Simulation summary

formula, space group, theory, remark, net magnetic moment μ [μB per atom]
Pt2Cu, Pnma, r²SCAN, -, 0.00
CoNi5Si3, Pnma, r²SCAN, -, 0.00
As2Te3, P31, r²SCAN+rVV10, -, 0.00
ScAl, I-4, r²SCAN, the magnetic order is undecided, 0.04